Simulation summary

MgHfZn3 (space group Cmcm) by r2SCAN → energy above the hull (EAH) 32 meV per atom, atomisation energy per atom 2.69 eV atom⁻¹, D(EF) 0.47 per eV per atom, bare Sommerfeld coefficient 5.50 mJ/(mol K²), volumetric mass density 7.82 g cm⁻³, formation energy with SOC -0.197 eV atom⁻¹